First-principles data

Q: What does r²SCAN+rVV10 shifted to the HSE06 gap give for PbHfCl6 (space group P-31c)?
A: The direct-transition absorption onset at α = 1 × 10⁴ cm⁻¹ is 4.98 eV, the computed onset–gap separation (E_onset − E_gap) is 0.03 eV, the direct-transition absorption onset at α = 10 × 10⁴ cm⁻¹ is 4.99 eV, the direct optical absorption coefficient α at λ = 589 nm is 0.00 per μm and the ideal PCE at 0.5 μm absorber thickness (direct transitions only) is 0.0 %.

Q: What does r²SCAN+rVV10 shifted to the HSE06 gap give for Cs3BiCl6 (space group C2/c)?
A: The direct-transition absorption onset at α = 1 × 10⁴ cm⁻¹ is 4.87 eV, the computed onset–gap separation (E_onset − E_gap) is 0.20 eV, the direct-transition absorption onset at α = 10 × 10⁴ cm⁻¹ is 5.02 eV, the direct optical absorption coefficient α at λ = 589 nm is 0.00 per μm and the ideal PCE at 0.5 μm absorber thickness (direct transitions only) is 0.0 %.

Task: estimate the r²SCAN shifted to the HSE06 gap result for SrSnO3 (space group Imma).
Answer: direct-transition absorption onset at α = 1 × 10⁴ cm⁻¹ 4.04 eV, computed onset–gap separation (E_onset − E_gap) 0.56 eV, direct-transition absorption onset at α = 10 × 10⁴ cm⁻¹ 4.56 eV, direct optical absorption coefficient α at λ = 589 nm 0.00 per μm and ideal PCE at 0.5 μm absorber thickness (direct transitions only) 0.0 %

Task: estimate the r²SCAN+U shifted to the HSE06 gap result for HoCoB5O10 (space group P21/c) (remark: 4f levels left out).
Answer: direct-transition absorption onset at α = 1 × 10⁴ cm⁻¹ 5.06 eV, computed onset–gap separation (E_onset − E_gap) 0.02 eV, direct-transition absorption onset at α = 10 × 10⁴ cm⁻¹ 7.81 eV, direct optical absorption coefficient α at λ = 589 nm 0.00 per μm and ideal PCE at 0.5 μm absorber thickness (direct transitions only) 0.0 %

Q: What does r²SCAN+rVV10 shifted to the HSE06 gap give for C6H5N3O2 (space group P212121)?
A: The direct-transition absorption onset at α = 1 × 10⁴ cm⁻¹ is 2.84 eV, the computed onset–gap separation (E_onset − E_gap) is 0.24 eV, the direct-transition absorption onset at α = 10 × 10⁴ cm⁻¹ is 2.84 eV and the direct optical absorption coefficient α at λ = 589 nm is 0.00 per μm.

Task: estimate the r²SCAN shifted to the HSE06 gap result for CaZr(BO3)2 (space group R-3).
Answer: direct-transition absorption onset at α = 1 × 10⁴ cm⁻¹ 6.33 eV, computed onset–gap separation (E_onset − E_gap) 0.04 eV, direct-transition absorption onset at α = 10 × 10⁴ cm⁻¹ 6.79 eV, direct optical absorption coefficient α at λ = 589 nm 0.00 per μm and ideal PCE at 0.5 μm absorber thickness (direct transitions only) 0.0 %

Q: What does r²SCAN+rVV10 shifted to the HSE06 gap give for ordered RbI0.8Br0.2 (space group Immm)?
A: The direct-transition absorption onset at α = 1 × 10⁴ cm⁻¹ is 4.95 eV, the computed onset–gap separation (E_onset − E_gap) is 0.04 eV, the direct-transition absorption onset at α = 10 × 10⁴ cm⁻¹ is 5.88 eV, the direct optical absorption coefficient α at λ = 589 nm is 0.00 per μm and the ideal PCE at 0.5 μm absorber thickness (direct transitions only) is 0.0 %.

Task: estimate the r²SCAN shifted to the HSE06 gap+SOC result for ordered Cs0.6Na0.4I (space group Immm).
Answer: direct-transition absorption onset at α = 1 × 10⁴ cm⁻¹ 4.55 eV, computed onset–gap separation (E_onset − E_gap) 0.09 eV, direct-transition absorption onset at α = 10 × 10⁴ cm⁻¹ 5.29 eV, direct optical absorption coefficient α at λ = 589 nm 0.00 per μm and ideal PCE at 0.5 μm absorber thickness (direct transitions only) 0.0 %

Task: estimate the r²SCAN shifted to the HSE06 gap result for AgV2AsO8 (space group P-3m1).
Answer: direct-transition absorption onset at α = 1 × 10⁴ cm⁻¹ 3.66 eV, computed onset–gap separation (E_onset − E_gap) 0.19 eV, direct-transition absorption onset at α = 10 × 10⁴ cm⁻¹ 4.16 eV, direct optical absorption coefficient α at λ = 589 nm 0.00 per μm and ideal PCE at 0.5 μm absorber thickness (direct transitions only) 0.7 %

Q: What does r²SCAN+rVV10 shifted to the HSE06 gap give for C9H12BrNO3S (space group P-1)?
A: The direct-transition absorption onset at α = 1 × 10⁴ cm⁻¹ is 5.97 eV, the computed onset–gap separation (E_onset − E_gap) is 0.09 eV, the direct-transition absorption onset at α = 10 × 10⁴ cm⁻¹ is 6.10 eV, the direct optical absorption coefficient α at λ = 589 nm is 0.00 per μm and the ideal PCE at 0.5 μm absorber thickness (direct transitions only) is 0.0 %.

Task: estimate the r²SCAN shifted to the HSE06 gap result for magnetoplumbite-type PbGa12O19.
Answer: direct-transition absorption onset at α = 1 × 10⁴ cm⁻¹ 4.80 eV, computed onset–gap separation (E_onset − E_gap) 0.76 eV, direct-transition absorption onset at α = 10 × 10⁴ cm⁻¹ 5.33 eV, direct optical absorption coefficient α at λ = 589 nm 0.00 per μm and ideal PCE at 0.5 μm absorber thickness (direct transitions only) 0.0 %

Q: What does r²SCAN+rVV10 shifted to the HSE06 gap give for Rb3MgCl5 (space group I4/mcm)?
A: The direct-transition absorption onset at α = 1 × 10⁴ cm⁻¹ is 6.03 eV, the computed onset–gap separation (E_onset − E_gap) is 0.17 eV, the direct-transition absorption onset at α = 10 × 10⁴ cm⁻¹ is 7.53 eV, the direct optical absorption coefficient α at λ = 589 nm is 0.00 per μm and the ideal PCE at 0.5 μm absorber thickness (direct transitions only) is 0.0 %.